Within r2SCAN+U, MnReI<sub>2</sub>Cl<sub>4</sub> (#5) is found to have a crystallographic density D<sub>x</sub> of 4.35 g/cc and an energy relative to competing phases of 29 meV/atom.
layered lithium chromium oxide (#166) was studied in GGA-PBE, where its crystallographic density D<sub>x</sub> equals 4.29 g/cc, its energy relative to competing phases equals -70 meV/atom and its E<sub>coh</sub> equals 5.07 eV/atom.
Within r2SCAN+U, MnSn<sub>2</sub>F<sub>6</sub> (#14) is found to have a crystallographic density D<sub>x</sub> of 4.02 g/cc and an energy relative to competing phases of 23 meV/atom.
Within r2SCAN+U, dicalcium manganate (#64) is found to have a crystallographic density D<sub>x</sub> of 4.10 g/cc and an energy relative to competing phases of -14 meV/atom. Experiment gives Ca2MnO4 (K2NiF4 type, I4/mmm) a density of 4.067 g/cm³ (powder, 298 K, from measured lattice constants, X-ray density).
CaTc2Si2C (P4/mmm) was studied in GGA-PBE, where its crystallographic density D<sub>x</sub> equals 5.55 g/cc, its energy relative to competing phases equals 31 meV/atom, its E<sub>coh</sub> equals 5.80 eV/atom and its electronic DOS g(E<sub>F</sub>) equals 0.45 per eV per atom.
K2VAsO5 (Pm) was studied in r2SCAN meta-GGA, where its crystallographic density D<sub>x</sub> equals 3.09 g/cc, its energy relative to competing phases equals 19 meV/atom and its E<sub>coh</sub> equals 4.75 eV/atom.
cesium dibromoiodide (#62) was studied in r2SCAN+rVV10, where its crystallographic density D<sub>x</sub> equals 4.41 g/cc, its energy relative to competing phases equals -51 meV/atom and its E<sub>coh</sub> equals 2.44 eV/atom. In experiments on CsIBr2 (Pnma), the density is 4.25 g/cm³ (298 K).
Ba2CuRhN2 (Pmmm) was studied in GGA-PBEsol, where its crystallographic density D<sub>x</sub> equals 6.70 g/cc and its electronic DOS g(E<sub>F</sub>) equals 0.42 per eV per atom.
LuMn<sub>6</sub>GaSn<sub>5</sub> (#187) was studied in r2SCAN meta-GGA, where its crystallographic density D<sub>x</sub> equals 7.97 g/cc, its energy relative to competing phases equals 10 meV/atom, its E<sub>coh</sub> equals 3.48 eV/atom and its electronic DOS g(E<sub>F</sub>) equals 0.61 per eV per atom.
copper(II) tetrachloroaluminate (#12) was studied in r2SCAN+rVV10, where its crystallographic density D<sub>x</sub> equals 2.37 g/cc, its energy relative to competing phases equals 38 meV/atom and its E<sub>coh</sub> equals 3.54 eV/atom.
Within r2SCAN meta-GGA, AgBiO<sub>2</sub> (#166) is found to have a crystallographic density D<sub>x</sub> of 7.88 g/cc and an E<sub>coh</sub> of 3.47 eV/atom.
PbSc<sub>2</sub>Se<sub>4</sub> (#62) was studied in r2SCAN+rVV10, where its crystallographic density D<sub>x</sub> equals 5.97 g/cc, its energy relative to competing phases equals 5 meV/atom and its E<sub>coh</sub> equals 4.79 eV/atom. Experiment gives PbSc2Se4 (orthorhombic) a density of 5.9808 g/cm³ (calculated from lattice parameters, X-ray diffraction).
Li<sub>3</sub>Sc<sub>3</sub>Ni<sub>2</sub>Sn<sub>3</sub> (#156) was studied in r2SCAN meta-GGA, where its crystallographic density D<sub>x</sub> equals 5.59 g/cc and its E<sub>coh</sub> equals 3.81 eV/atom.
Li<sub>2</sub>MnF<sub>4</sub> (#65) was studied in r2SCAN+U, where its crystallographic density D<sub>x</sub> equals 3.11 g/cc and its energy relative to competing phases equals 129 meV/atom.
Within r2SCAN+U+rVV10, FeCl<sub>2</sub>F (#9) is found to have a crystallographic density D<sub>x</sub> of 3.31 g/cc and an energy relative to competing phases of 128 meV/atom.
TlAlSBr<sub>2</sub> (#19) was studied in r2SCAN+rVV10, where its crystallographic density D<sub>x</sub> equals 4.74 g/cc, its energy relative to competing phases equals 23 meV/atom and its E<sub>coh</sub> equals 3.56 eV/atom.